Calculated properties

Formula, Space group, System, Method, Remark, Result
La3ZnSi2, Pnma, -, "r2SCAN+rVV10, harmonic, at constant volume", -, "C_v (r2SCAN, harmonic, T = 298 K) 142.8 J/(mol K)"
Ta5Te2, I4/mmm, -, r2SCAN+rVV10, -, hull distance 0.0 meV atom⁻¹; cohesive energy (E_coh) 6.90 eV per atom; Fermi-level density of states 0.55 per eV per atom; unrenormalized Sommerfeld coefficient γ_0 9.10 mJ/(mol K²); density 13.01 g/cm³; formation energy with SOC -0.226 eV per atom
NiPd2Sn, P4/mmm, -, PBEsol, -, coefficient of linear expansion at 300 K averaged over the three principal axes 12.24 ×10⁻⁶ K⁻¹; Grüneisen parameter at 300 K 2.429; molar heat capacity at constant pressure and 300 K 99.20 J/(mol K); S_298.15 145.04 J/(mol K)
non-crystalline C70Si23H7 (2.629 g/cc), -, -, r2SCAN+rVV10, a learned potential made the glass, vibrational entropy at 300 K 0.972 k_B per atom; zero-point energy (ZPE) 144 meV atom⁻¹
Mg4Ag2Au3, C2/m, -, r²SCAN, -, hull distance 54 meV atom⁻¹; cohesive energy (E_coh) 2.95 eV per atom; Fermi-level density of states 0.28 per eV per atom; unrenormalized Sommerfeld coefficient γ_0 5.85 mJ/(mol K²); density 9.49 g/cm³; formation energy with SOC -0.418 eV per atom
Cs6PdBi2, R-3m, -, r2SCAN+rVV10, -, hull distance 74 meV atom⁻¹; cohesive energy (E_coh) 1.98 eV per atom; Fermi-level density of states 0.09 per eV per atom; unrenormalized Sommerfeld coefficient γ_0 1.89 mJ/(mol K²); density 5.27 g/cm³; formation energy with SOC -0.397 eV per atom
Ti3MoRu, Cmcm, -, r²SCAN, -, hull distance 48 meV atom⁻¹; cohesive energy (E_coh) 5.55 eV per atom; Fermi-level density of states 0.82 per eV per atom; unrenormalized Sommerfeld coefficient γ_0 9.70 mJ/(mol K²); density 7.26 g/cm³
La2NiCuO6, R-3, -, PBEsol+DMFT, -, Sommerfeld coefficient γ 17.95 mJ/(mol K²)
Mn3O5F, Pmn2_1, -, r2SCAN+U, -, hull distance 37 meV atom⁻¹; Fermi-level density of states 0.14 per eV per atom; unrenormalized Sommerfeld coefficient γ_0 3.06 mJ/(mol K²); density 4.95 g/cm³
ErAu2In, Fm-3m, -, r²SCAN, -, heat capacity C_v at 50 K 64.8 J/(mol K); heat capacity C_v at 100 K 88.0 J/(mol K); heat capacity C_v at 200 K 96.4 J/(mol K); heat capacity C_v at 298 K 98.4 J/(mol K); heat capacity C_v at 600 K 99.6 J/(mol K); heat capacity C_v at 1000 K 99.6 J/(mol K)
Rh2HfGa, Fm-3m, -, r²SCAN, -, hull distance 39 meV atom⁻¹; cohesive energy (E_coh) 5.96 eV per atom; Fermi-level density of states 0.69 per eV per atom; unrenormalized Sommerfeld coefficient γ_0 6.56 mJ/(mol K²); density 12.3 g/cm³; formation energy with SOC -0.943 eV per atom
CoSe2, P-3m1, "sheet, 2 layers", PBEsol+DMFT, -, Sommerfeld coefficient γ 5.346 mJ/(mol K²)
YRuAsO, P4/nmm, -, r²SCAN, -, hull distance 0.0 meV atom⁻¹; cohesive energy (E_coh) 6.09 eV per atom; Fermi-level density of states 0.23 per eV per atom; unrenormalized Sommerfeld coefficient γ_0 2.20 mJ/(mol K²); density 7.14 g/cm³
Pd5PtAs, P4/mmm, -, r²SCAN, -, hull distance 19 meV atom⁻¹; cohesive energy (E_coh) 4.37 eV per atom; Fermi-level density of states 0.53 per eV per atom; unrenormalized Sommerfeld coefficient γ_0 8.75 mJ/(mol K²); density 12.16 g/cm³; formation energy with SOC -0.216 eV per atom
LaRuZn2, C2/c, -, r²SCAN, -, hull distance 28 meV atom⁻¹; cohesive energy (E_coh) 3.63 eV per atom; Fermi-level density of states 0.55 per eV per atom; unrenormalized Sommerfeld coefficient γ_0 5.20 mJ/(mol K²); density 7.85 g/cm³
Ni11Ir, P4/mmm, -, "a learned potential, quasi-harmonic to first order, at constant pressure, without any electrons' part, on a structure that the potential relaxed and DFT didn't", -, molar heat capacity C_p at 300 K using a machine-learning force field 282 J/(mol K)